Computed values

Task: estimate the hybrid DFT (HSE06) result for Br substituting for Se in CdSe (#186) (2b site (1/3, 2/3, 0.44)).
Answer: transition level above valence band (+1/0) 1.54 eV and transition level below conduction band (+1/0) 0.02 eV

Q: What does DD-RSH-CAM give for Mo on As's site in CaMg(AsO4)F (C2/c)?
A: The transition level above valence band (+1/0) is 5.71 eV and the transition level below conduction band (+1/0) is 3.12 eV.